With r2SCAN+rVV10, we obtain for C13H14CoN2O8S2 (P-1, triclinic) a J_s of 0.086 T.

With r2SCAN+U+rVV10, we obtain for KMn5Cl12 (P21/m) a J_s of 0.65 T and a spin polarization ratio at the Fermi level of 100 %.